Calculated properties

rVV10 predicts that Mo4S3Se3Te2 in P3m1 has a cell volume (12 atoms) of 255.2 Å³.
DFT-PBEsol predicts that Co2NiGe3 in No. 123 has a conventional cell volume of 72.80 Å³ and a number of atoms in the cell of 6.
DFT-r2SCAN predicts that Ti7V2Os8Si2 in No. 139 has a volume of the conventional unit cell of 537.7 Å³ and a number of formula units Z of 2.
DFT-PBE predicts that ordered Hf0.5Ti0.5Ge in No. 51 (remark: doubtful) has a unit cell volume of 143.2 Å³ and a number of atoms in the cell of 8.
DFT-r2SCAN predicts that InAl4As4Sb in I-4m2 has a unit cell volume of 503.4 Å³, a number of atoms in the cell of 20 and a volume per atom of 25.17 Å³.
PET-OMAD-S (machine-learned potential) predicts that MgAg3B in No. 194 has a unit-cell volume of 153.0 Å³, a number of atoms in the cell of 10 and a volume per atom of 15.30 Å³.
DFT-PBE gives Ag2CuAl in No. 119 a unit cell volume of 125.1 Å³ and a number of atoms in the cell of 8.
DFT-r2SCAN gives La4CuSb4 in No. 137 a unit cell volume of 572.0 Å³ and a number of formula units Z of 2.